r²SCAN+rVV10 predicts that Ba2Cu2Te2S in C2/m has a formation energy relative to the convex hull of 31 meV atom⁻¹, a cohesive energy E_c of 4.28 eV atom⁻¹, a ρ_calc of 6.01 g cm⁻³ and a formation energy per atom including spin-orbit coupling of -1.303 eV atom⁻¹.
As measured, Al9Co2 (P21/c) has a density of 3.572 g/cm³ (X-ray). DFT (r2SCAN) gives Al9Co2 in P2_1/c a shear modulus G of 82.7 GPa, a modulus of elasticity in tension of 200 GPa, a Poisson's ratio (μ) of 0.21, a ρ_calc of 3.71 g cm⁻³, a bulk modulus (K) of 115 GPa and a universal anisotropy of 0.12.
DFT (r2SCAN) predicts that Sc5Si2Te(001) in I4/mcm (Te-terminated, with 2 Sc beneath and, on the other side, terminated by 2 Sc, with ScSi2 beneath) has a mean surface excess energy per unit area of 0.77 J m-2 and a tensile surface stress averaged over both faces and all in-plane directions of 0.7 N/m.
r²SCAN+rVV10 with HSE06 band edges predicts that the Pd(111)/monolayer HfSe2 contact (remark: this method failed a lab check: a barrier's change between two contacts, against spectra) has an n-type Schottky barrier height of 0.402 eV and a p-type Schottky barrier height of 0.734 eV.
r²SCAN with HSE06 band edges predicts that Ca_Pt in Pt3Ca2O8 in R-3m (in equilibrium with the phases into which the crystal would decompose) (remark: further charges may be stable) has a defect formation energy with E_F halfway between the VBM and CBM of 1.54 eV.
v2-sregTM gives Ru4CoMnSb2 in P4/mmm (1 + 1 superlattice) a magnetic moment of 0.7 Bohr magnetons per atom.
HSE06+SOC predicts that holes in BaSn in Cmcm has a 900 K Seebeck coefficient when doped to 1e+18 carriers per cubic centimeter of -12 uV/K, a 900 K Seebeck coefficient when doped to 1e+19 carriers per cubic centimeter of -11 uV/K, a 900 K Seebeck coefficient when doped to 1e+20 carriers per cubic centimeter of -8 uV/K and a 900 K Seebeck coefficient when doped to 1e+21 carriers per cubic centimeter of 11 uV/K.
DFT (r2SCAN) predicts that Cu2NiY2 in C2/m has a shear modulus G of 21.3 GPa, a modulus of elasticity in tension of 57.5 GPa, a Poisson's ratio (μ) of 0.35, a ρ_calc of 6.35 g cm⁻³, a bulk modulus (K) of 54.3 GPa and a universal anisotropy of 1.6.
DFT (r2SCAN) predicts that Ni2GaAl in P4/mmm has an E_form of -0.5 eV atom⁻¹.
hybrid DFT (HSE06) gives Zn2GeSiSb3As in P1 a volume per atom of 27 Å3/atom.
r²SCAN+rVV10 with HSE06 band edges predicts that F_S in ZrS2 in R-3m (site 6c at 0 0 0.21, in the growth that favours it most) has a defect formation energy with E_F halfway between the VBM and CBM of 0.21 eV.
AM05 predicts that Ca2SrP2 in P-3m1 has an E_form of -1.2 eV atom⁻¹.
r²SCAN+rVV10 gives KMnScTe3 in Cmcm a main component V_zz of the EFG tensor at K of -0.143 ×10²¹ V/m², an electric field gradient asymmetry η at the potassium nucleus of 0.52, a size of the K NMR quadrupolar coupling C_Q of 0.208 MHz, a maximum potassium nuclear quadrupole resonance (NQR) frequency of 0.109 MHz, a main component V_zz of the EFG tensor at Mn of -1.84 ×10²¹ V/m² and an electric field gradient asymmetry η at the manganese nucleus of 0.73.
r²SCAN+rVV10 gives ikunolite (Bi4S3) a PDOS(E_F) of bismuth 6s orbitals per eV per atom of Bi of 0.005, a PDOS(E_F) of bismuth 6p orbitals per eV per atom of Bi of 0.17 and a PDOS(E_F) of sulfur 3p orbitals per eV per atom of S of 0.028.
r²SCAN+rVV10 predicts that VHfTe4 in P2/m has a logarithmic derivative of the magnetic moment with respect to volume of 0.28 and a bulk modulus (K) of 30.0 GPa.
DFT (r2SCAN) gives Al2MoTiSi2 in F222 an E_form of -0.4 eV atom⁻¹.
DFT (r2SCAN) gives PtRhRuMo in Pmmm an occupation n_5d per Pt atom of 8.7 and an occupied Pt 5d band center relative to the Fermi level of -4.58 eV.
hybrid DFT (HSE06) predicts that migration of the nitrogen interstitial in cuprite Cu2O (1- charge state) (remark: At the lowest form the closed shell isn't the lowest electronic state; In HSE06 the form with 2 unpaired electrons is 0.26 eV lower, and its own barrier is 1.32 eV; this method missed its lab check) has a migration barrier in all three dimensions of 1.19 eV.
r²SCAN+rVV10 gives NH4V3O8 in P2_1/m a main component V_zz of the EFG tensor at N of -0.77 ×10²¹ V/m², an electric field gradient asymmetry η at the nitrogen nucleus of 0.68, a size of the N NMR quadrupolar coupling C_Q of 0.380 MHz and a maximum nitrogen nuclear quadrupole resonance (NQR) frequency of 0.350 MHz.
hybrid DFT (HSE06) predicts that Cu2AuZn3 in P4/mmm has an incompressibility of 113 GPa.
hybrid DFT (HSE06) predicts that electrons in SmAlGe in I41md has a (S²σ/τ)_max at T = 300 K of 34 ×10¹⁰ W/(m K² s), a (S²σ/τ)_max at T = 600 K of 88 ×10¹⁰ W/(m K² s) and a (S²σ/τ)_max at T = 900 K of 120 ×10¹⁰ W/(m K² s).
DFT (r2SCAN) predicts that Zn2Hg3S5 in I-4m2 has an electron effective mass of 0.08 mₑ.
r²SCAN+D4 gives V6O13 in C2/m a magnetic moment of 0.2 Bohr magnetons per atom.
DFT (LDA) predicts that Sn2Ga2Y2N in I4/mmm has a D(E) averaged from about 0.2 eV below to about 0.2 eV above E_F of 0.346 states/eV per atom.